First-principles data

We ran r2SCAN on Y3S4 (I-43d) and found that its unit cell volume (Z = 4) is 575.7 Å³.
We ran HSE12 on ZnMgSr2N (P4/mmm) and found that its conventional cell volume is 121.2 Å³ and its number of formula units Z is 1.
When Co8W2NbTa (P3m1) is calculated with PBEsol, the unit-cell volume is 142.9 Å³, the number of formula units Z is 1 and the volume per atom is 11.91 Å³.
When AlSn3Ca2 (Cm) is calculated with r2SCAN, the conventional cell volume is 322.3 Å³, the number of atoms in the cell is 12 and the volume per atom is 26.85 Å³.
We ran r2SCAN+U on Ti2CrMnO6 (P1) and found that its volume of the unit cell (Z = 1) is 105.6 Å³ and its volume per atom is 10.56 Å³.
When Y4P2O3 (P-6m2) is calculated with MACE-MPA-0 (machine-learned potential), the conventional cell volume is 166.8 Å³ and the number of atoms in the cell is 9.
When SrPdH6 (R-3m) is calculated with WC, the unit cell volume (hexagonal axes) is 234.1 Å³ and the number of atoms in the cell is 24.
When PbMg (P4/mmm) is calculated with PBE+D3(BJ), the unit cell volume (2 atoms) is 49.86 Å³.
When ZrMo3Tc4 (Im-3m) is calculated with r2SCAN, the volume of the conventional unit cell is 249.0 Å³ and the number of atoms in the cell is 16.
When TiPtEuTe5 (Cm) is calculated with r2SCAN, the cell volume (Z = 20) is 5123 Å³ and the volume per atom is 32.02 Å³.
We ran r2SCAN+rVV10 on Ca2SbI (R-3m) and found that its cell volume (hexagonal axes, 12 atoms) is 410.0 Å³.
When AuCu3Li4 (P4/mmm) is calculated with r2SCAN, the cell volume V (Z = 1) is 105.4 Å³.
We ran r2SCAN+rVV10 on PbRbBr3 (Cmcm) and found that its conventional cell volume (20 atoms) is 707.8 Å³.
We ran PBEsol on Pd3Ge2 (P-6m2) and found that its unit cell volume is 80.69 Å³ and its number of atoms in the cell is 5.
When ZrCeBa2O6 (C2/m) is calculated with r2SCAN+U, the unit cell volume (Z = 2) is 320.0 Å³.
When Pb3GeSn2 (Imm2) is calculated with MS2, the unit-cell volume (12 atoms) is 427.5 Å³.